Calculated properties

crystal; symmetry; case; theory; highest power factor over relaxation time (with a coefficient of at least 100 microvolt per K, 300 K) [×10¹⁰ W/(m K² s)]
orthorhombic zirconium oxydifluoride; Pca2_1; hole transport; HSE06 + SOC; 9.2